CaLuAgS3 in C2/m (gap: HSE06, wavelength: 589, thickness: 500) was studied in PBEsol with independent particles and HSE06's gap, at long wavelengths, where its static refractive index in the independent-particle approximation equals 2.65 and its long-wavelength birefringence in the independent-particle approximation equals 0.051.

orthorhombic caesium lead bromide (gap: HSE06, wavelength: 589, thickness: 500) was studied in r2SCAN+rVV10 with independent particles and HSE06's gap, at long wavelengths, where its static refractive index in the independent-particle approximation equals 1.98 and its long-wavelength birefringence in the independent-particle approximation equals 0.072.

Within r2SCAN with independent particles and G0W0's gap, at long wavelengths, cubic K4TaSe4F in P-43m (gap: G0W0, wavelength: 589, thickness: 500) is found to have a static refractive index in the independent-particle approximation of 1.85 and a long-wavelength birefringence in the independent-particle approximation of 0.000.

scheelite-type strontium tungsten oxide (gap: HSE06, wavelength: 589, thickness: 500) was studied in r2SCAN with independent particles and HSE06's gap, at long wavelengths, where its static refractive index in the independent-particle approximation equals 1.91 and its long-wavelength birefringence in the independent-particle approximation equals 0.031. Measurements on it find a refractive index of 1.9157 (scheelite, single crystal, at 435.8 nm, along c, minimum deviation prism).

Within r2SCAN with independent particles and HSE06's gap, at long wavelengths, trigonal ordered Rb0.5Li0.5SnP in P-3m1 (gap: HSE06, wavelength: 589, thickness: 500) is found to have a static refractive index in the independent-particle approximation of 3.20 and a long-wavelength birefringence in the independent-particle approximation of 0.114.

Within r2SCAN with independent particles and HSE06's gap, at long wavelengths, hexagonal Si (elemental silicon) in P6122 (gap: HSE06, wavelength: 589, thickness: 500) is found to have a static refractive index in the independent-particle approximation of 3.17 and a long-wavelength birefringence in the independent-particle approximation of 0.021. Experiment gives Si (Fd-3m) a refractive index of 3.49 (at 1350 nm).

Within r2SCAN with independent particles and HSE06's gap, at long wavelengths, ilmenite-type CuVO3 in R-3 (gap: HSE06, wavelength: 589, thickness: 500) is found to have a static refractive index in the independent-particle approximation of 3.74 and a long-wavelength birefringence in the independent-particle approximation of 0.290.

Within r2SCAN+rVV10 with independent particles and G0W0's gap, at long wavelengths, monoclinic BaThTe4 in P21 (gap: G0W0, wavelength: 1064, thickness: 500) is found to have a static refractive index in the independent-particle approximation of 4.50 and a long-wavelength birefringence in the independent-particle approximation of 2.271.

trigonal Li2ThN2 in P-3m1 (gap: HSE06, wavelength: 589, thickness: 500) was studied in r2SCAN with independent particles and HSE06's gap, at long wavelengths, where its static refractive index in the independent-particle approximation equals 2.41 and its long-wavelength birefringence in the independent-particle approximation equals 0.238.

Within r2SCAN+rVV10 with independent particles and HSE06's gap, at long wavelengths, orthorhombic K2SnS3 (potassium trithiostannate) in Cmc21 (gap: HSE06, wavelength: 589, thickness: 500) is found to have a static refractive index in the independent-particle approximation of 2.06 and a long-wavelength birefringence in the independent-particle approximation of 0.147.

triclinic ThTe2Br2 in P-1 (gap: HSE06, wavelength: 589, thickness: 500) was studied in r2SCAN with independent particles and HSE06's gap, at long wavelengths, where its static refractive index in the independent-particle approximation equals 2.48 and its long-wavelength birefringence in the independent-particle approximation equals 0.469.

orthorhombic GaSbO4 (gallium antimonate) in P21212 (gap: HSE06, wavelength: 532, thickness: 500) was studied in r2SCAN with independent particles and HSE06's gap, at long wavelengths, where its static refractive index in the independent-particle approximation equals 1.96 and its long-wavelength birefringence in the independent-particle approximation equals 0.038.

hexagonal CaNb2WSe6 in P-62m (gap: own, wavelength: 589, thickness: 500) was studied in r2SCAN with independent particles and r2SCAN's gap, at long wavelengths, where its static refractive index in the independent-particle approximation equals 3.39 and its long-wavelength birefringence in the independent-particle approximation equals 0.778.

triclinic CaTeF6 in P1 (gap: HSE06, wavelength: 589, thickness: 500) was studied in r2SCAN+rVV10 with independent particles and HSE06's gap, at long wavelengths, where its static refractive index in the independent-particle approximation equals 1.59 and its long-wavelength birefringence in the independent-particle approximation equals 0.090.

trigonal AsSeI in P3m1 (gap: own, wavelength: 589, thickness: 500) was studied in r2SCAN with independent particles and r2SCAN's gap, at long wavelengths, where its static refractive index in the independent-particle approximation equals 3.77 and its long-wavelength birefringence in the independent-particle approximation equals 0.653.